Simulation summary

We ran HSE06 hybrid DFT on Ca2MnN2 (calcium manganese nitride) (C2/m) (remark: not the ground state) and found that its magnetic moment per atom is 0.40 μB per atom.

When C2H8AgN2O4Re (P-1) is calculated with r²SCAN+rVV10, the calculated direct band gap with SOC is 2.83 eV.

We ran r²SCAN+rVV10 with HSE06 band edges on the Nd_{Hg} defect in HgInAsSe (R3m) (at the defect's most favorable μ limit) and found that its formation energy (charge +1, Fermi level at VBM) is 1.09 eV and its formation energy (charge 0, Fermi level at VBM) is 1.29 eV.

We ran r2SCAN meta-GGA on Ba3Sr4Ca3 (Pm) and found that its Ba 5p orbital occupancy per atom is 6.0 and its DOS-weighted average of E − EF over occupied Ba 5p states is -14.69 eV.

We ran r²SCAN+rVV10 on Ba2MnTe2F2 (P-4m2) and found that its linear pressure coefficient of Eg is -3.8 meV/GPa, its calculated volumetric deformation potential of the energy gap is 0.16 eV, its calculated direct band gap deformation potential ∂Eg,dir/∂ln V is 0.77 eV, its relative change in magnetic moment per unit volumetric strain, (dM/M)/(dV/V) is 0.21 and its hydrostatic bulk modulus is 43.4 GPa.

When the (100) surface of BaCo8RuSi4 (barium cobalt ruthenium silicide) (I4/mcm) is calculated with r2SCAN meta-GGA (remark: perhaps lowered by a distortion), the specific surface energy is 1.71 J m⁻².

When SrSeO4 (I41/amd) is calculated with r2SCAN meta-GGA, the Se 4p orbital occupancy per atom is 1.4, the centre of gravity of the occupied Se 4p states with respect to the top of the valence band is -5.03 eV, the O 2p orbital occupancy per atom is 5.0 and the centre of gravity of the occupied O 2p states with respect to the top of the valence band is -1.85 eV.

When Pd3Se4 (R-3m) is calculated with r²SCAN+rVV10, the free-carrier plasma energy without interband screening is 4.62 eV, the minimum Drude plasma frequency over polarization directions is 3.44 eV, the lowest plasmon energy is 18.08 eV, the negative of the ratio of the real to the imaginary part of the permittivity at 633 nm is 0.78, the solar absorptance of an opaque sample is 30 % and the T_lum (film thickness 10 nm) is 23 %.

When MgCoSi (magnesium cobalt silicide) (Pnma) is calculated with r2SCAN meta-GGA, the D(EF) is 0.53 per eV per atom.

We ran r2SCAN meta-GGA on Sr2CrN3 (P-1) and found that its ratio of bulk modulus to shear modulus is 1.99, its P-wave velocity VP is 5.83 km/s, its sound velocity vT (shear mode) is 3.20 km/s, its vm is 3.57 km/s, its θ_Debye is 425 K and its amorphous limit of the lattice thermal conductivity is 1.1 W/m-K.

We ran r²SCAN+rVV10 on Pb15TiO17 (Pmm2) and found that its ΔE_hull is 5 meV atom⁻¹, its atomisation energy per atom is 4.49 eV/atom, its theoretical density is 9.25 g/cm^3 and its formation energy with SOC is -1.360 eV/atom.

We ran r2SCAN meta-GGA on intermetallic ZrTi2Cu (P4/mmm) and found that its volume is 17.2 Å³ per atom.

We ran r2SCAN meta-GGA on intermetallic ScNbNi2Pb2 (R3m) and found that its rigidity modulus is 66 GPa and its Young's modulus is 166 GPa.

When the Mössbauer hyperfine parameters of 99Ru in intermetallic TaRu6Ga5 (Cmmm) is calculated with r2SCAN meta-GGA, the site-averaged isomer shift δIS (rel. to Ru metal) is -0.51 mm/s.

We ran r2SCAN meta-GGA on hafnium tin carbide (R3m) and found that its bulk modulus B0 is 146 GPa. Experimentally, Hf2SnC (MAX phase, P63/mmc) has a bulk modulus of 169 GPa.

We ran r2SCAN meta-GGA on intermetallic Pd2AuCd (P4/mmm) and found that its magnetic moment per atom is 0.00 μB per atom.